Computed values

derived from AMSET without the carriers' screening of phonons (r²SCAN's bands fitted to HSE06's, with spin-orbit coupling), and from the phonons' Boltzmann equation (r²SCAN+rVV10) run on In4Se3S (space group P63mc) finished: maximum n-type thermoelectric figure of merit at 900 K (κL scaled from 300 K) = 0.204